Computed values

Heusler ZrCu2Al in Fm-3m
functional: PET-OMAD-S (machine-learned potential)
volume of the unit cell: 234.8 Å³
number of formula units Z: 4

zinc-blende CdTe in F4̄3m
functional: DFT (LDA)
cell volume V: 260.5 Å³
number of atoms in the cell: 8
volume per atom: 32.56 Å³

rhombohedral In₃AlO₆ in R3
functional: DFT-PBEsol
cell volume V (hexagonal axes): 347.0 Å³
number of formula units Z: 3

triclinic Ga₂OF₄ in P1̄
functional: DFT-r2SCAN
conventional cell volume (14 atoms): 149.9 Å³
volume per atom: 10.71 Å³

hcp Zn in P63/mmc
functional: PET-OMAD-S (machine-learned potential)
cell volume V (2 atoms): 28.01 Å³
volume per atom: 14.01 Å³

triclinic C₈H₁₁N₇O₅ in P1̄
functional: r2SCAN+rVV10
unit cell volume (Z = 2): 563.6 Å³

alpha-P₄S₃
functional: MS2
cell volume V: 1583 Å³
number of atoms in the cell: 56

tetragonal Mg₂TiAl in P4/mmm
functional: DFT-HSE06
cell volume: 73.08 Å³
number of atoms in the cell: 4

RbNiO2 in C2/m
functional: r2SCAN+U
unit-cell volume: 310.1 Å³
number of atoms in the cell: 16

InTe-II
functional: DFT (LDA)
volume of the conventional unit cell: 227.5 Å³
number of formula units Z: 4

tetragonal Ca₂CoVO₆ in P4/mmm
functional: DFT-PBE
volume of the conventional unit cell (Z = 1): 107.7 Å³

orthorhombic Hf₃NiC in Cmcm
functional: BEEF-vdW
unit cell volume: 324.2 Å³
number of formula units Z: 4
volume per atom: 16.21 Å³

rhombohedral NiPtH₆ in R3̄
functional: DFT-PBEsol
unit cell volume (hexagonal axes): 169.2 Å³
number of atoms in the cell: 24

rhombohedral BiScO₃ in R3c
functional: PET-OMAD-S (machine-learned potential)
cell volume (hexagonal axes, Z = 6): 404.7 Å³
volume per atom: 13.49 Å³

tetragonal WZnAl₂ in I4̄m2
functional: LAK
unit-cell volume: 118.1 Å³
number of atoms in the cell: 8

hexagonal LuAuSi in P6̄m2
functional: DFT-PBEsol
volume of the conventional unit cell: 111.1 Å³
number of atoms in the cell: 6